Calculated properties

1. orthorhombic HfIrAu (Cmcm): DFT-r2SCAN unit cell volume (12 atoms) 212.0 Å³, volume per atom 17.67 Å³